{"compound": "Rb2Mg2PBi", "space_group": "P4mm", "method": "r²SCAN+D4", "cell volume V [Å³]": 185.6, "number of formula units Z": 1, "volume per atom [Å³]": 30.93}
{"compound": "Ni3V2O8", "space_group": "P2_1/c", "method": "HSE", "cell volume V [Å³]": 296.9, "number of atoms in the cell": 26}
{"compound": "Sr2Mn2ZnAs3", "space_group": "I4mm", "method": "GGA-PBEsol", "remark": "not the ground state", "cell volume V [Å³]": 343.2, "number of atoms in the cell": 16}
{"compound": "SbTe", "space_group": "Fm-3m", "method": "GGA-PBEsol", "cell volume V (8 atoms) [Å³]": 242.7, "volume per atom [Å³]": 30.33}
{"compound": "HgMg4SSe4", "space_group": "R3m", "method": "GGA-PBEsol", "cell volume V (hexagonal axes) [Å³]": 778.5, "number of formula units Z": 3}
{"compound": "ordered Ga0.5Al0.5BP2", "space_group": "Pm", "method": "BLYP", "cell volume V (8 atoms) [Å³]": 134.8}
{"compound": "Ti3VZnAlC2", "space_group": "Cm", "method": "r²SCAN", "cell volume V [Å³]": 423.4, "number of atoms in the cell": 32}
{"compound": "AuO2", "space_group": "P42/mnm", "method": "r²SCAN", "cell volume V (6 atoms) [Å³]": 70.86}
{"compound": "AgTi7", "space_group": "Fm-3m", "method": "GGA-PBEsol", "cell volume V (Z = 4) [Å³]": 531.6}
{"compound": "Li3U3P4", "space_group": "I-43d", "method": "GGA-PBE", "cell volume V [Å³]": 685.6, "number of formula units Z": 4, "volume per atom [Å³]": 17.14}
{"compound": "CaAl2O4", "space_group": "Pnma", "method": "r²SCAN", "cell volume V (Z = 4) [Å³]": 321.7, "volume per atom [Å³]": 11.49}
{"compound": "RaSi2S5", "space_group": "I-42d", "method": "r²SCAN", "cell volume V [Å³]": 1686, "number of formula units Z": 8, "volume per atom [Å³]": 26.34}
{"compound": "In6Ga", "space_group": "P4/mmm", "method": "r²SCAN", "cell volume V (Z = 1) [Å³]": 181.4, "volume per atom [Å³]": 25.91}
{"compound": "Sc4RuCo", "space_group": "I422", "method": "HSE", "cell volume V (12 atoms) [Å³]": 230.5}
{"compound": "BaAs2Te2S2", "space_group": "P-1", "method": "r²SCANh", "cell volume V (14 atoms) [Å³]": 453.0}
{"compound": "Ba4CuZn", "space_group": "P4/mmm", "method": "HSE03+SOC", "cell volume V [Å³]": 259.2, "number of formula units Z": 1}
{"compound": "SnO2", "space_group": "P6_222", "method": "rigid-ion Morse (force field)", "cell volume V [Å³]": 216.3, "number of atoms in the cell": 9}
{"compound": "In2AlSb3", "space_group": "Imm2", "method": "PET-OMat-S (machine-learned potential)", "cell volume V [Å³]": 411.0, "number of formula units Z": 2}
{"compound": "NiAl", "space_group": "P213", "method": "GGA-PBEsol", "cell volume V [Å³]": 95.89, "number of formula units Z": 4}
{"compound": "CuCrO2", "space_group": "Cmcm", "method": "GGA-PBEsol", "cell volume V [Å³]": 167.3, "number of formula units Z": 4}
{"compound": "ZnGe", "space_group": "Cm", "method": "PET-MAD-S 1.6 (machine-learned potential)", "cell volume V (Z = 4) [Å³]": 155.5, "volume per atom [Å³]": 19.44}
{"compound": "ordered Sn0.25Si0.75", "space_group": "R3m", "method": "GGA-PBE", "cell volume V (hexagonal axes, 12 atoms) [Å³]": 288.0}
{"compound": "Cu3TaTe4", "space_group": "P-43m", "method": "r²SCAN+rVV10", "cell volume V [Å³]": 205.7, "number of formula units Z": 1}
{"compound": "ordered In0.2Ga0.8As", "space_group": "Cm", "method": "r²SCAN", "cell volume V [Å³]": 476.3, "number of atoms in the cell": 20}